1. triclinic C10H8N6O7 (space group P-1, no. 2): r2SCAN+rVV10 shifted to the HSE06 gap long-wavelength refractive index 1.91, high-frequency dielectric constant 3.65, real part of the complex refractive index at 589 nm 2.04, long-wavelength Δn 0.616, optical birefringence at 589 nm 0.783, Abbe number 6.8